First-principles data

crystal & symmetry & functional & remark & result \\
\hline
Cr2GaC (chromium gallium carbide) & C2/m & r2SCAN & - & unit cell volume (8 atoms) 94.16 Å³ \\
FeSi-type RuSi & P213 & MACE-MPA-0 (machine-learned potential) & - & cell volume V (Z = 4) 105.3 Å³ \\
KBO2 & R-3c & PBE & - & volume of the conventional unit cell (hexagonal axes) 1084 Å³; number of formula units Z 18 \\
KYS2 (potassium yttrium sulfide) & P-3m1 & PBEsol & doubtful: it relaxed to a cell whose proportions differ from the given one's by over 8% & unit cell volume 101.8 Å³; number of formula units Z 1; volume per atom 25.44 Å³ \\
Co & Fm-3m & r2SCAN & - & unit cell volume 43.41 Å³; number of atoms in the cell 4; volume per atom 10.85 Å³ \\
NdCoSi3 (neodymium cobalt silicide) & I4mm & PBEsol+U & - & volume of the unit cell (Z = 2) 158.3 Å³; volume per atom 15.83 Å³ \\
MnPb4Se4Te & I-4 & PET-OMat-S (machine-learned potential) & - & unit cell volume (Z = 2) 624.5 Å³; volume per atom 31.23 Å³ \\
intermetallic NbTaWMo & Pmmm & HSE06 & - & cell volume V 66.33 Å³; number of formula units Z 1 \\
C15H12O7 & P-1 & r2SCAN+rVV10 & - & cell volume V (Z = 2) 636.5 Å³; volume per atom 9.360 Å³ \\
La3Cu4Ge4 & I-43m & r2SCAN & - & unit cell volume (22 atoms) 443.9 Å³ \\
Ag2ZnIn2S5 (silver zinc indium sulfide) & Cm & PET-OMAD-S (machine-learned potential) & - & conventional cell volume (Z = 2) 456.8 Å³ \\
RbKMn2F10 (rubidium potassium manganese fluoride) & Pmc21 & PBE+U & - & volume of the conventional unit cell 448.3 Å³; number of formula units Z 2 \\
Sb8O8Te3S & P4/mmm & PBEsol & - & cell volume (20 atoms) 352.2 Å³ \\
Si2GeSn & R3m & SevenNet-l3i5 (machine-learned potential) & - & conventional cell volume (hexagonal axes) 295.1 Å³; number of formula units Z 3 \\
ScCo3B (scandium cobalt boride) & Pm-3m & rSCAN & - & unit-cell volume (5 atoms) 56.25 Å³ \\
intermetallic Au2AgPd7Sn2 & Cm & PBEsol & - & volume of the conventional unit cell 384.5 Å³; number of atoms in the cell 24; volume per atom 16.02 Å³ \\
ZrTaSi4 (zirconium tantalum silicide) & Pmma & LDA & - & cell volume V 183.3 Å³; number of formula units Z 2 \\
Cs2NiF5 (cesium nickel fluoride) & P4/mmm & r2SCAN+rVV10 & - & cell volume V 161.7 Å³; number of atoms in the cell 8 \\
intermetallic ThCd3 & P63/mmc & r2SCAN & - & cell volume V 198.6 Å³; number of atoms in the cell 8; volume per atom 24.83 Å³ \\
SrAlSi (strontium aluminum silicide) & P-6m2 & r2SCAN & - & unit-cell volume (3 atoms) 74.73 Å³ \\
ordered Mg0.2Cd0.8S & I-4m2 & PET-OMAD-S (machine-learned potential) & - & conventional cell volume 485.5 Å³; number of atoms in the cell 20; volume per atom 24.28 Å³ \\
ZrGeO4 & P-4m2 & MACE-MPA-0+D3(BJ) (machine-learned potential) & - & volume of the unit cell (6 atoms) 64.94 Å³ \\
CdClI & C2/m & r2SCAN+rVV10 & - & unit cell volume 366.4 Å³; number of formula units Z 4 \\
AcCu8In7O16 (actinium copper indium oxide) & C2/m & HSE06 & - & cell volume 920.3 Å³; number of atoms in the cell 64 \\
SiSn & C2/c & r2SCAN & - & cell volume V (16 atoms) 393.2 Å³; volume per atom 24.57 Å³ \\
CO2 & P6222 & PBE & - & unit cell volume (Z = 3) 74.37 Å³ \\
intermetallic Mo5Ru3Ni2 & Cm & PBEsol & - & unit cell volume (20 atoms) 275.6 Å³ \\
Ca5Mg12Al12 & I-43m & r2SCAN & - & conventional cell volume (Z = 2) 1236 Å³; volume per atom 21.31 Å³ \\
Hf2Al6Si (hafnium aluminum silicide) & C2/m & r2SCAN & - & cell volume V 303.8 Å³; number of atoms in the cell 18 \\
intermetallic BaCaSn & Pnma & r2SCAN & - & conventional cell volume 457.8 Å³; number of atoms in the cell 12 \\
Ca4SbBr5 & C2/m & r2SCAN+rVV10 & - & cell volume V (20 atoms) 650.6 Å³ \\
Hf2TaIrO8 (hafnium tantalum iridium oxide) & Cmm2 & r2SCAN & - & unit-cell volume 287.3 Å³; number of formula units Z 2 \\